DFT results

At the DFT-HSE06 level, LiVF6 (space group C2/m) shows a lattice parameter along the a axis of 9.308 angstrom, a b of 5.386 angstrom, a lattice constant c of 5.374 angstrom, a calculated density of 2.595 g/cm³, an average distance from each atom to its closest neighbor of 1.801 angstrom and a lattice parameter β (conventional cell) of 125.3 deg.